Formula, Symmetry, Functional, Calculated minimum direct energy gap [eV], Calculated Eg^SOC [eV], observed
beta-germanium(II) telluride, -, HSE06, 0.42, 0.28, "GeTe (amorphous): optical gap 0.52 eV (298 K, photon energy where absorption coefficient is 100 cm-1)"
cesium potassium tin bromide (Cs2KSnBr6), "I4/m, No. 87", r²SCAN+rVV10, 0.41, 0.22, -